Task: estimate the r2SCAN result for the (011) surface of TiV2C2 (Immm) (ending in V over C).
Answer: WF 3.44 eV

Q: What does r2SCAN give for the (4-3-11) surface of Sc4Ir3 (R-3)?
A: The WF is 3.12 eV.

Q: What does r2SCAN give for the (011) surface of ScZr2Cu3Al3 (Amm2) (ending in ZrCuAl over Al, Cu and Zr)?
A: The WF is 4.24 eV.

Q: What does r2SCAN give for the Hf3RhO(001) surface (Cmcm, #63)?
A: The WF is 3.24 eV.